* hexagonal Ga2In3NiY3 [P-62m, no. 189]: DFT-r2SCAN Y 4d PDOS per atom integrated over occupied states 2.1, yttrium 4d band centre (filled states only, Fermi level at zero) -2.19 eV, Ni 3d PDOS per atom integrated over occupied states 8.9, nickel 3d band centre (filled states only, Fermi level at zero) -1.86 eV, In 5s PDOS per atom integrated over occupied states 1.0, indium 5s band centre (filled states only, Fermi level at zero) -6.36 eV